{"compound": "hexagonal tungsten trioxide", "space_group": "P6/mmm", "method": "PBE+U", "unit cell volume (Z = 3) [Å³]": 184.6}
{"compound": "Ni4 O8 Rb1", "space_group": "C2/m", "method": "r²SCAN+rVV10", "unit cell volume (26 atoms) [Å³]": 360.4}
{"compound": "B1 tantalum carbide", "method": "GGA-PBEsol", "unit cell volume (8 atoms) [Å³]": 87.82, "volume per atom [Å³]": 10.98}
{"compound": "Y4Mg3Rh2", "space_group": "P2/m", "method": "r²SCAN", "unit cell volume (9 atoms) [Å³]": 223.5}